DFT results

1. orthorhombic InBO₃ (indium(III) borate) [Cmcm, #63]: r2SCAN+rVV10 cell volume V (Z = 4) 217.0 Å³, volume per atom 10.85 Å³
2. monoclinic La₅YBi₂Te₄ [C2, #5]: PET-OMAD-S (machine-learned potential) volume of the unit cell 784.4 Å³, number of atoms in the cell 24
3. hexagonal CsNdO₂ [P6₃/mmc, #194]: r2SCAN unit cell volume 162.1 Å³, number of formula units Z 2
4. monoclinic Y₆AsP₄Bi [C2/m, #12]: PBEsol volume of the conventional unit cell 565.8 Å³, number of atoms in the cell 24
5. orthorhombic ScTiNi₄Ga₂ [Amm2, #38]: PBEsol unit cell volume (16 atoms) 215.1 Å³
6. trigonal Cu₂STe [P3m1, #156]: r2SCAN cell volume V (8 atoms) 165.2 Å³
7. monoclinic Tl₂UNpS₆ [P2₁/c, #14]: r2SCAN+rVV10 cell volume 528.4 Å³, number of atoms in the cell 20
8. tetragonal NaScMn₂O₄ [P4/nmm, #129]: PBE+U volume of the unit cell (Z = 2) 213.0 Å³
9. Hf4TaC5 [I4/mmm]: PBEsol cell volume V 239.1 Å³, number of formula units Z 2
10. monoclinic Ba₃BiSb [P2₁/c, #14]: r2SCAN+rVV10 volume of the unit cell (Z = 4) 902.6 Å³, volume per atom 45.13 Å³
11. monoclinic CdMg₂S₃ [Cc, #9]: r2SCAN cell volume (24 atoms) 564.6 Å³, volume per atom 23.52 Å³
12. orthorhombic LaCoSb₃ [Pbcm, #57]: r2SCAN unit cell volume (Z = 8) 989.2 Å³, volume per atom 24.73 Å³
13. trigonal WMo₇N₈ [P3m1, #156]: PBEsol unit cell volume 157.9 Å³, number of formula units Z 1
14. Ta2SiB [P63/mmc]: HISS+SOC conventional cell volume (8 atoms) 112.2 Å³, volume per atom 14.03 Å³
15. tetragonal HfPt₅Pb₂ [I4/mmm, #139]: PBEsol unit cell volume 287.4 Å³, number of atoms in the cell 16, volume per atom 17.96 Å³
16. tetragonal LiAgIn₂S₄ [I4̄, #82]: PBEsol cell volume V 369.5 Å³, number of atoms in the cell 16, volume per atom 23.09 Å³
17. rhombohedral LaYSnSe [R3m, #160]: PET-MAD-S 1.6 (machine-learned potential) cell volume V (hexagonal axes, Z = 3) 356.1 Å³
18. super-Cmcm indium monoantimonide: HSE12s volume of the unit cell 675.3 Å³, number of atoms in the cell 24
19. trigonal Ga₂In₄As₃Sb₃ [P3m1, #156]: PET-OMAD-S+D3(BJ) (machine-learned potential) volume of the unit cell (12 atoms) 341.9 Å³, volume per atom 28.50 Å³
20. rhombohedral Na₂BiSbO₆ [R3, #146]: r2SCAN unit cell volume (hexagonal axes, 30 atoms) 408.0 Å³, volume per atom 13.60 Å³
21. rhombohedral InGaO₂ [R3̄m, #166]: SevenNet-0 (machine-learned potential) unit cell volume (hexagonal axes, 12 atoms) 166.1 Å³
22. tetragonal YbNi₂P₂ [I4/mmm, #139]: r2SCAN unit cell volume 137.1 Å³, number of formula units Z 2, volume per atom 13.71 Å³
23. antiperovskite Ca₃PbO [Pm3̄m, #221]: PBE cell volume V 115.7 Å³, number of atoms in the cell 5, volume per atom 23.14 Å³
24. NbTe4 [P4/mcc]: PET-OMAD-S (machine-learned potential) unit cell volume (10 atoms) 287.1 Å³
25. rhombohedral Ba₂CoGa [R3m, #160]: PBEsol conventional cell volume (hexagonal axes) 397.7 Å³, number of formula units Z 3
26. trigonal Zr₃MoAl₂N₂ [P3m1, #156]: r2SCAN unit cell volume (Z = 1) 124.3 Å³
27. cubic Nb₄Co₄Si₃Ge [P4̄3m, #215]: MACE-MPA-0 (machine-learned potential) unit cell volume 184.7 Å³, number of atoms in the cell 12, volume per atom 15.39 Å³
28. monoclinic Pt₃Sn₄ [C2/m, #12]: r2SCAN unit cell volume (Z = 2) 292.9 Å³, volume per atom 20.92 Å³
29. delta-TaN [Fm-3m]: optB88-vdW unit-cell volume 85.22 Å³, number of formula units Z 4
30. W2NbVS8 [Pmm2]: vdW-DF-cx unit cell volume (Z = 1) 213.4 Å³
31. tetragonal CsGeBr₃ (cesium tribromogermanate) [I4/mcm, #140]: PBE unit cell volume 705.3 Å³, number of atoms in the cell 20
32. trigonal CdZn₄Te₅ [P3m1, #156]: r2SCAN conventional cell volume (20 atoms) 597.3 Å³